{"formula": "La3PbSn6", "sg": "Cmmm", "case": "interstitial Cl", "xc": "DFT (r2SCAN)", "remark": "with one Sn atom pushed out of its site, with the framework broken", "binding energy of an extra chlorine atom to the host lattice [eV]": 1.13}
{"formula": "TaKO₃", "sg": "#227", "xc": "DFT (r2SCAN)", "magnetic moment [μB per atom]": 0.00}
{"formula": "NpFeBaO₅", "sg": "#15", "xc": "r²SCAN+U", "convex hull distance ΔE_hull [meV atom⁻¹]": 92, "theoretical density [g/cc]": 6.58, "heat of formation with spin-orbit effects included [eV atom⁻¹]": -2.877}
{"formula": "RuBi₂CaO₆", "sg": "#5", "xc": "r²SCAN and HSE06", "remark": "signs depend on the cell's orientation", "piezoelectric modulus e34 [C m⁻²]": 2.33, "piezoelectric modulus e36 [C m⁻²]": 1.48}
{"formula": "GaCo₃Fe₂", "sg": "#164", "xc": "DFT (r2SCAN)", "bulk modulus B0 [GPa]": 209}
{"formula": "a-Al₀.₄₅Y₀.₂₄Si₀.₁₉Hf₀.₁₂O₁.₂₂₄N₀.₂₈₇", "xc": "r²SCAN+rVV10", "remark": "a learned potential made the glass", "harmonic specific heat at 100 K [J/(g K)]": 0.180, "harmonic specific heat at 150 K [J/(g K)]": 0.287, "harmonic specific heat at 200 K [J/(g K)]": 0.377, "harmonic specific heat at 250 K [J/(g K)]": 0.449, "harmonic specific heat at 300 K [J/(g K)]": 0.505, "harmonic specific heat at 400 K [J/(g K)]": 0.583}
{"formula": "C15 Laves phase V₂Ta", "xc": "r²SCAN0", "magnetic moment [μB per atom]": 0.52}
{"formula": "AuPd₂Nb", "sg": "#6", "xc": "DFT (r2SCAN)", "ρλ along the worst axis [×10⁻¹⁶ Ω m²]": 32.1}